Calculated properties

compound & symmetry & functional & remark & energy relative to the I$\bar{4}$m2 phase [meV atom⁻¹] \\
\hline
Ir$_{2}$NiPt & Pmm2, No. 25 & MS-PBEl & doubtful: it includes the strain energy of another functional's geometry & -7.96 \\